Simulation summary

According to r2SCAN, monoclinic KBa2WO6 [P21/c, monoclinic] has a net spin moment (with spin-orbit coupling) of 1.00 μB per formula unit.
According to r²SCAN+U, monoclinic RaLaCo2O5 [C2/m, monoclinic] has a net spin moment (with spin-orbit coupling) of 1.00 μB per formula unit.
At the r²SCAN+rVV10 level, orthorhombic TlYbInTe3 [Cmcm, orthorhombic] shows a net spin moment (with spin-orbit coupling) of 0.08 μB per formula unit.
According to r2SCAN, Ba6IrCu [R-3] has a net spin moment (with spin-orbit coupling) of 0.74 μB per formula unit.
According to r²SCAN+U, monoclinic Pu2Br3F [C2/m, monoclinic] has a net spin moment (with spin-orbit coupling) of 11.75 μB per formula unit.
At the r²SCAN+rVV10 level, Ag2MgSbS4 [I-4] shows a net spin moment (with spin-orbit coupling) of 0.83 μB per formula unit.
At the r2SCAN level, orthorhombic Sc5Si2Te2 [Cmce, orthorhombic] shows a net spin moment (with spin-orbit coupling) of 1.94 μB per formula unit.
At the r2SCAN level, trigonal Ti3Au4Al2 [P-3m1, trigonal] shows a net spin moment (with spin-orbit coupling) of 2.00 μB per formula unit.
At the r²SCAN+rVV10 level, monoclinic KPtCl6 [C2/c, monoclinic] shows a net spin moment (with spin-orbit coupling) of 0.62 μB per formula unit.
According to r2SCAN, orthorhombic Bi3TiO7 [C2221, orthorhombic] has a net spin moment (with spin-orbit coupling) of 0.60 μB per formula unit.
According to r2SCAN, Hf4CuC2S [P-6m2] has a net spin moment (with spin-orbit coupling) of 0.00 μB per formula unit.
At the r2SCAN level, orthorhombic Sr4AuIn [Pnma, orthorhombic] shows a net spin moment (with spin-orbit coupling) of 0.44 μB per formula unit.